strontium thallium antimonide SrTl2Sb2 in R-3m, #166 by PET-OMat-S (machine-learned potential) => bulk modulus 28 GPa
lutetium tungsten oxide Lu2WO6 in P2/c, #13 by r2SCAN meta-GGA => bulk modulus 180 GPa